{"formula": "AgAuGa₂Te₄", "sg": "I-4", "case": "hole carriers", "xc": "r2SCAN with spin–orbit coupling", "remark": "The undoped crystal's own electrons and holes change the coefficient by 10 μV/K or more up to 10¹⁸ per cm³ at 300 K, up to 10¹⁹ at 600 K and up to 10¹⁹ at 900 K, and the second set's often at heavier doping and lower temperature too. Those values, of which some even have their sign reversed, hang on the gap, and on giving electrons and holes the same relaxation time. r2SCAN usually makes a gap too narrow. HSE06 gives these bands a gap of 0.58 eV", "Seebeck coefficient at 900 K (doping 1e+18 per cm³) [μV/K]": -69, "Seebeck coefficient at 900 K (doping 1e+19 per cm³) [μV/K]": 162, "Seebeck coefficient at 900 K (doping 1e+20 per cm³) [μV/K]": 209, "Seebeck coefficient at 900 K (doping 1e+21 per cm³) [μV/K]": 92}